CdHgTe2 in P3m1
functional: PET-OMat-S+D3(BJ) (machine-learned potential)
unit cell volume: 139.8 Å³
number of formula units Z: 1

LiCuGa2S4 in Fmm2
functional: PBEsol
unit cell volume (Z = 4): 611.8 Å³
volume per atom: 19.12 Å³

PtZrSe₄ in C2/m
functional: r²SCAN+D3(BJ)
unit cell volume: 577.9 Å³
number of atoms in the cell: 24
volume per atom: 24.08 Å³

Sc₄Y in I4/mmm
functional: MACE-MPA-0 (machine-learned potential)
volume of the unit cell: 261.6 Å³
number of formula units Z: 2

SnCuNi in P4₂/mmc
functional: r2SCAN
unit cell volume: 96.90 Å³
number of formula units Z: 2

NaMn2Ge2 in I4/mmm
functional: r2SCAN
unit cell volume (10 atoms): 188.0 Å³

ZrHfSi₂O₈ in P2
functional: r2SCAN
volume of the conventional unit cell: 133.3 Å³
number of formula units Z: 1

Sn2SeS in C2/m
functional: PET-OMat-S (machine-learned potential)
volume of the conventional unit cell: 210.9 Å³
number of formula units Z: 2